LiAg$_2$Si (space group Fm-3m, #225); GGA-PBEsol; unit-cell volume (Z = 4) 235.5 Å³
RhCo$_3$Al$_4$ (space group P4/mmm, #123); r²SCAN; unit-cell volume 94.03 Å³; number of formula units Z 1